{"compound": "moganite (silica)", "system": "(010)-plane biaxial strain: +1.6%", "experimental value": "unstrained SiO2 (tridymite): refractive index = 1.47 (average); unstrained SiO2 (α-quartz, P3121): exciton binding energy = 0.6 eV (single crystal, approximate, absorption edge minus first exciton peak)", "method": "HSE06+BSE", "binding energy of the lowest zero-momentum exciton [eV]": 1.161, "refractive index at 589 nm including excitonic effects": 1.590}
{"compound": "CaSb2HfO6", "space_group": "R3", "method": "HSE06+BSE", "binding energy of the lowest zero-momentum exciton [eV]": 0.525, "EX (lowest bright state) [eV]": 4.078, "refractive index at 589 nm including excitonic effects": 2.241}
{"compound": "Rb2CsAsF6", "space_group": "R3", "method": "HSE06+BSE", "binding energy of the lowest zero-momentum exciton [eV]": 1.866, "EX (lowest bright state) [eV]": 4.337, "refractive index at 589 nm including excitonic effects": 1.638}
{"compound": "scheelite-type calcium molybdate", "experimental value": "refractive index = 1.974 (powellite, tetragonal, at 589 nm)", "method": "HSE06+BSE", "binding energy of the lowest zero-momentum exciton [eV]": 1.368, "EX (lowest bright state) [eV]": 3.812, "refractive index at 589 nm including excitonic effects": 2.110}
{"compound": "indium(III) chloride", "system": "2D sheet", "method": "HSE06+BSE", "binding energy of the lowest zero-momentum exciton [eV]": 2.156, "EX (lowest bright state) [eV]": 3.298}
{"compound": "SiH4", "space_group": "C2/c", "system": "at 8 GPa", "method": "HSE06+BSE", "binding energy of the lowest zero-momentum exciton [eV]": 0.510, "EX (lowest bright state) [eV]": 5.680, "reflectivity at 589 nm [%]": 13.44, "refractive index at 589 nm": 2.157}
{"compound": "W2BaK2O8", "space_group": "R-3m", "method": "G0W0+BSE", "binding energy of the lowest zero-momentum exciton [eV]": 2.068, "EX (lowest bright state) [eV]": 5.015, "refractive index at 589 nm including excitonic effects": 1.771}
{"compound": "ScK3Br6", "space_group": "C2/m", "method": "HSE06+BSE", "binding energy of the lowest zero-momentum exciton [eV]": 1.735, "EX (lowest bright state) [eV]": 3.331, "refractive index at 589 nm including excitonic effects": 1.954}
{"compound": "TaZrScO6", "space_group": "P4_2nm", "system": "(001)-plane biaxial strain: +2.4%", "method": "HSE06+BSE", "binding energy of the lowest zero-momentum exciton [eV]": 0.517, "refractive index at 589 nm including excitonic effects": 2.277}
{"compound": "C10H18Br2N4S2Sn", "space_group": "P-1", "system": "+2.4% axial strain in the [010] direction", "method": "HSE06+BSE", "remark": "doubtful: the cells may differ in a second way, such as a distortion that only some of them made, so their differences needn't come from the stated change", "binding energy of the lowest zero-momentum exciton [eV]": 1.181, "EX (lowest bright state) [eV]": 3.446}
{"compound": "Na2B2ZrO6", "space_group": "R-3m", "method": "HSE06+BSE", "binding energy of the lowest zero-momentum exciton [eV]": 0.890, "refractive index at 589 nm including excitonic effects": 1.859}
{"compound": "double perovskite strontium aluminum tantalate", "system": "+1% axial strain in the [110] direction", "method": "HSE06+BSE", "binding energy of the lowest zero-momentum exciton [eV]": 0.718, "reflectivity at 589 nm [%]": 13.85, "refractive index at 589 nm": 2.186}
{"compound": "AgNaF2", "space_group": "P2_1/m", "system": "+1% axial strain in the [100] direction", "method": "G0W0+BSE", "binding energy of the lowest zero-momentum exciton [eV]": 1.326, "EX (lowest bright state) [eV]": 3.178, "refractive index at 589 nm including excitonic effects": 1.659}
{"compound": "scheelite calcium tungstate", "system": "(001)-plane biaxial strain: +0.75%", "experimental value": "unstrained CaWO4 (I41/a): refractive index = 1.92 (at 430 nm)", "method": "HSE06+BSE", "binding energy of the lowest zero-momentum exciton [eV]": 1.440, "EX (lowest bright state) [eV]": 4.580, "refractive index at 589 nm including excitonic effects": 2.045}
{"compound": "MoO3-II", "space_group": "P21/m", "system": "-1.5% uniaxial strain along [001]", "experimental value": "unstrained MoO3 (Pnma): refractive index = 2.3", "method": "HSE06+BSE", "binding energy of the lowest zero-momentum exciton [eV]": 1.191, "EX (lowest bright state) [eV]": 3.400, "refractive index at 589 nm including excitonic effects": 2.452}
{"compound": "lanthanum bromide", "space_group": "P6_3/mmc", "experimental value": "LaBr3 (P63/m): refractive index = 2.05 (Ce-doped)", "method": "HSE06+BSE", "remark": "doubtful", "binding energy of the lowest zero-momentum exciton [eV]": 0.471, "refractive index at 589 nm including excitonic effects": 2.332}